Simulation summary

Q: What does BEEF-vdW give for Sc4Sb2SiP (space group P-3m1)?
A: The volume is 22.5 Å³/atom.

Q: What does r²SCAN+rVV10 give for Ag2NiVSe4 (silver nickel vanadium selenide) (space group P-42m)?
A: The volume is 25.2 Å³/atom.

Q: What does DFT (r2SCAN) give for La3ScAl2O9 (space group P-3m1)?
A: The volume is 11.6 Å³/atom.

Q: What does r²SCAN+rVV10 give for Li4Hf3S8 (lithium hafnium sulfide) (space group R-3m)?
A: The volume is 18.5 Å³/atom.